NiPtMoTi in Pmmm, no. 47 / SCAN / cell volume V: 55.18 Å³ / number of atoms in the cell: 4